{"compound": "TcCs2Br5", "space_group": "P4/mmm, no. 123", "method": "r²SCAN+rVV10", "unit-cell volume [Å³]": 304.6, "number of formula units Z": 1}
{"compound": "CoSc2VN4", "space_group": "C2/m", "method": "r2SCAN", "unit-cell volume [Å³]": 366.1, "number of atoms in the cell": 32}